Simulation summary

| Compound | Symmetry | Functional | Remark | Result |
|---|---|---|---|---|
| Cd1 Cl5 Na1 Rb2 | Cmc2_1, no. 36 | r2SCAN+rVV10 | - | unit cell volume 1011 Å³; number of atoms in the cell 36 |
| As12 Be8 Mo1 P4 Si7 | P1, no. 1 | r²SCAN | - | unit cell volume (32 atoms) 594.6 Å³ |
| SrTaIr | P4/nmm | MS-B86bl | - | unit cell volume 157.1 Å³; number of atoms in the cell 6 |
| NiP | P63/mmc | r2SCAN+rVV10 | - | unit cell volume (4 atoms) 48.84 Å³ |
| Au1 N1 Sr2 | R-3m, no. 166 | PET-MAD-S 1.6 (machine-learned potential) | - | unit cell volume (hexagonal axes, Z = 3) 288.2 Å³ |
| Ge2 Si2 Ta1 Ti1 | F222, no. 22 | GGA-PBEsol | - | unit cell volume 355.6 Å³; number of atoms in the cell 24 |
| NaCl-type strontium monosulfide | - | rev-vdW-DF2 | - | unit cell volume (8 atoms) 217.4 Å³; volume per atom 27.17 Å³ |
| Br6 Np1 Se4 | P-1, no. 2 | r2SCAN+rVV10 | - | unit cell volume (11 atoms) 352.9 Å³; volume per atom 32.08 Å³ |
| Ta2MnFe | P4/mmm | r²SCAN | - | unit cell volume (Z = 1) 56.80 Å³; volume per atom 14.20 Å³ |
| Hf3Ni5 | Cmcm | r²SCAN | - | unit cell volume 457.0 Å³; number of atoms in the cell 32 |
| Ag4 Nb1 Pd10 Ta1 | Cmmm, no. 65 | MACE-MPA-0 (machine-learned potential) | - | unit cell volume 517.1 Å³; number of formula units Z 2; volume per atom 16.16 Å³ |
| Li4 P2 Pb1 | R-3m, no. 166 | r²SCAN | - | unit cell volume (hexagonal axes, Z = 3) 400.8 Å³; volume per atom 19.08 Å³ |
| Ir1 Os1 Ti3 | I4mm, no. 107 | r²SCAN | - | unit cell volume (Z = 6) 450.0 Å³; volume per atom 15.00 Å³ |
| Li2 Nb1 S4 V1 | P-6m2, no. 187 | GGA-PBEsol | - | unit cell volume (8 atoms) 117.4 Å³ |
| B7 C5 Li6 | P-62m, no. 189 | GGA-PBE | - | unit cell volume (Z = 1) 142.2 Å³ |
| TiCu | P-6m2 | EAM (force field) | doubtful: it relaxed to a cell whose proportions differ from the given one's by over 8% | unit cell volume (Z = 1) 30.13 Å³ |
| Ta14WRu | Cmmm | r²SCAN | - | unit cell volume (Z = 2) 561.3 Å³; volume per atom 17.54 Å³ |
| RhAl (rhodium aluminide) | P6_3/mmc, no. 194 | GGA-PBEsol | - | unit cell volume (Z = 2) 55.10 Å³; volume per atom 13.78 Å³ |
| Cs2 Hg1 S2 | Ibam, no. 72 | r2SCAN+rVV10 | - | unit cell volume (Z = 4) 696.4 Å³ |
| Al3 Co1 Ru2 | Cmmm, no. 65 | SevenNet-0 (machine-learned potential) | - | unit cell volume (12 atoms) 157.0 Å³ |
| AsTe | Fm-3m | PET-OMAD-S (machine-learned potential) | - | unit cell volume (Z = 4) 199.5 Å³ |
| Ga1 Ir1 Sr2 | R3m, no. 160 | r2SCAN+rVV10 | - | unit cell volume (hexagonal axes) 388.9 Å³; number of formula units Z 3; volume per atom 32.41 Å³ |
| Ag2 Al1 Cu2 Ga2 In1 Se4 Te4 | C2, no. 5 | r²SCAN | - | unit cell volume 857.7 Å³; number of atoms in the cell 32; volume per atom 26.80 Å³ |
| TiRuNiAl | F-43m | GGA-PBEsol | - | unit cell volume 209.2 Å³; number of atoms in the cell 16; volume per atom 13.07 Å³ |
| Al2 As1 Sb1 | P-4m2, no. 115 | GGA-PBEsol | - | unit cell volume 104.0 Å³; number of formula units Z 1 |
| CsScTe2 | R-3m | SevenNet-l3i5 (machine-learned potential) | - | unit cell volume (hexagonal axes, 12 atoms) 445.7 Å³ |
| Cu4 Pt1 | I4/m, no. 87 | r²SCAN | - | unit cell volume 123.0 Å³; number of formula units Z 2 |
| N1 Sc3 | R-3c, no. 167 | SevenNet-l3i5 (machine-learned potential) | - | unit cell volume (hexagonal axes, Z = 6) 434.1 Å³ |
| Br2 Cl4 Cs2 Zr1 | C2/m, no. 12 | vdW-DF2 | - | unit cell volume 615.6 Å³; number of atoms in the cell 18; volume per atom 34.20 Å³ |
| 8H-carborundum | - | PET-MAD-S 1.6 (machine-learned potential) | - | unit cell volume 165.6 Å³; number of atoms in the cell 16; volume per atom 10.35 Å³ |
| Mg4Te3Se | P-43m | LDA | - | unit cell volume (8 atoms) 244.7 Å³ |
| Co1 Cu1 | R-3m, no. 166 | GGA-PBEsol | - | unit cell volume (hexagonal axes, 6 atoms) 65.16 Å³; volume per atom 10.86 Å³ |